Computed values

crystal; symmetry; case; theory; remark; result
monoclinic Ag2 Li1 Nb1 S1 Se3; Cm; -; vdW-DF3-opt1; -; formation energy referenced to the P4̄2m phases of LiAg₂NbSe₄ and LiAg₂NbS₄ -2.365 meV/atom
orthorhombic Be3 Pb1 S3 Se1; Pmm2; -; B3PW91; -; computed energy gap 1.50 eV
C16H14N6O; P-1; -; r²SCAN+rVV10; -; "density-of-states mass of conduction electrons 7.9 mₑ; conduction-band effective DOS at room temperature 5.6e+20 cm⁻³; spacing of the two lowest CBs 0.01 eV; hole mass 23 mₑ; hole density-of-states effective mass 12 mₑ; Nv at room temperature 1.1e+21 cm⁻³"
orthorhombic Br3 Cu2 Rb1; Cmcm; hole-type charge carriers; r²SCAN + spin-orbit coupling; The holes are so heavy that they may hop rather than move in bands, which the calculation assumes; "600 K Seebeck coefficient when doped to 1e+18 carriers per cubic centimeter 833 uV/K; 600 K Seebeck coefficient when doped to 1e+19 carriers per cubic centimeter 634 uV/K; 600 K Seebeck coefficient when doped to 1e+20 carriers per cubic centimeter 436 uV/K; 600 K Seebeck coefficient when doped to 1e+21 carriers per cubic centimeter 239 uV/K"
P4/mmm NbIr(101) on I4/mmm Ca4Bi2O(001); -; -; r²SCAN+rVV10; this method failed a lab check: work of separation; work of separation W_sep 1.93 J m⁻²
tetragonal Br2 I4 Rb2 Tc1; I4/mmm; -; r²SCAN+rVV10; -; "density-of-states mass of conduction electrons 3.8 mₑ; conduction-band effective DOS at room temperature 1.9e+20 cm⁻³; energy of the next same-spin conduction band above the lowest conduction band 0.00 eV; hole mass 0.82 mₑ; hole density-of-states effective mass 1.6 mₑ; Nv at room temperature 5.1e+19 cm⁻³"
rhombohedral K3 Na1 S8 U3; R3̄m; -; r²SCAN+rVV10; -; net magnetic moment μ 0.40 μB/atom
a-HfSiO₄ with a W₃Ta metal gate; -; -; r²SCAN with HSE06 band edges; "a learned potential made the glass; doubtful"; Schottky barrier to the valence band 4.607 eV
orthorhombic Co7 Hf2; Fmmm; -; r²SCAN; -; density 11 g/cc
layered LiVO2; R-3m; -; MS2; in its own antiferromagnetic order; net magnetic moment μ 0.00 μB/atom
monoclinic P3 Sr1(201̄) surface; C2/m; outermost layer Sr, subsurface Sr and 6 P; r²SCAN; -; direction-averaged surface stress (tensile positive) 0.0 N/m
orthorhombic Ca1 Na2 S4 Te1; Imma; -; HSE; -; "computed Eg^dir 1.72 eV; computed band gap in the presence of spin-orbit coupling 1.08 eV; computed Eg^dir (with SOC) 1.64 eV"
CdSnP₂ chalcopyrite; -; phosphorus-site oxygen; r²SCAN+rVV10 with HSE06 band edges; -; "unpaired-electron count n_unp at a net charge of +1 0.00; unpaired-electron count n_unp at a net charge of 0 1; unpaired-electron count n_unp at a net charge of -1 0.00"
monoclinic ordered Sn₀.₄Ge₀.₃Si₀.₃; Cm; -; AM05; -; computed gap between the highest occupied and lowest unoccupied levels 0.000 eV
Na3HfV2S6; C2/m; -; r²SCAN; -; "density-of-states mass of conduction electrons 10 mₑ; conduction-band effective DOS at room temperature 8.2e+20 cm⁻³; energy of the next same-spin conduction band above the lowest conduction band 0.85 eV; hole mass 4.0 mₑ; hole density-of-states effective mass 3.2 mₑ; Nv at room temperature 1.5e+20 cm⁻³"
Sr4PdZn3; Pmm2; -; r²SCAN; metallic, and in good metals electrons carry most of the heat; "K/μ 2.22; longitudinal sound velocity 3.19 km s⁻¹; sound velocity vT (shear mode) 1.69 km s⁻¹; average elastic wave velocity vm 1.89 km s⁻¹; ΘD 180 K; minimum phonon thermal conductivity 0.38 W/(m K)"